CaNi₃P₂ (space group C2/m) / DFT (r2SCAN) / nearest neighbours (Ni–P) 2.19 Å / nearest neighbours (Ca–P) 2.93 Å
RbLaHgTe₃ (space group Cmcm) / r²SCAN+rVV10 / electron mass (along a) 0.19 m_e / electron mass (along c) 0.28 m_e / electron mass (along b) 0.39 m_e
InSb3Se6 (space group P21/m) / r²SCAN+rVV10, without spin-orbit coupling, averaged at 300 K, over all directions / mean hole mass 0.45 mₑ
TaMoAu (space group P2₁/m) / DFT (r2SCAN) / states at the Fermi level 0.65 per eV per atom
CsYS₄ (space group P4/nbm) / an optimally tuned hybrid with spin-orbit coupling / computed band gap 2.57 eV
Tl₂HfI₅Br (space group I4mm) / r²SCAN+rVV10 / electron mass (in the ab plane) 0.71 m_e / electron mass (along c) 5.2 m_e
AsS₂ (space group P-1) / r²SCAN + SOC / undoped conductivity over relaxation time (900 K) 0.00055 ×10¹⁸ per Ω m s
CaIrAsO₆ (space group P-31c) / DFT (r2SCAN) / Neel temperature 70 K / mean field temperature 134 K / Curie Weiss temperature 132 K / magnon bandwidth 52 meV
BaAg₄As₃ (space group P4/mmm) / DFT (r2SCAN) / permittivity at 633 nm (ε1) 5.5 / permittivity at 633 nm (ε2) 8.0
Hf₆FeZn₅ (space group Immm) / DFT (r2SCAN) / mean Bader charge (Hf) 1.14 e / mean Bader charge (Fe) -1.40 e / mean Bader charge (Zn) -1.09 e
NaBaBO₃ (space group C2/m), at 300 K / DFT (r2SCAN) / frequency below which heat is carried (50%) 56 cm-1 / frequency below which heat is carried (90%) 228 cm-1
EuMgNi₂Ge₂ (space group P-3m1) / DFT (r2SCAN) / plasma frequency 3.82 eV / rms Fermi velocity 4.08 ×10⁵ m/s / resistivity times mean free path 14.5 ×10⁻¹⁶ Ω m² / lowest plasma frequency 2.46 eV / highest plasma frequency 4.35 eV / resistivity times mean free path along best axis 11.3 ×10⁻¹⁶ Ω m²